Q: What does PET-MAD-S 1.6 (machine-learned potential) give for scheelite-type YVO4 in I41/a?
A: The volume of the conventional unit cell is 284.3 Å³ and the number of formula units Z is 4.

Q: What does LAK give for Ta₂N in P3̄1m, no. 162?
A: The volume of the conventional unit cell (9 atoms) is 123.1 Å³.